DFT results

the study of adsorption in HSE06+D4 (starting from r²SCAN's structures) gives a (01-12)-oriented alpha-ferric oxide surface in R-3c (slab: large) an adsorption energy E_ads of OH calculated using HSE06 with the D4 dispersion correction of 1.65 eV.